At the DFT-r2SCAN level, orthorhombic Sc4Si2C (Fmmm, No. 69) shows a volume of the unit cell (Z = 4) of 528.0 Å³.

At the DFT-PBEsol level, tetragonal SrCu2As2 (I4/mmm, No. 139) shows a volume of the conventional unit cell (10 atoms) of 185.0 Å³ and a volume per atom of 18.50 Å³.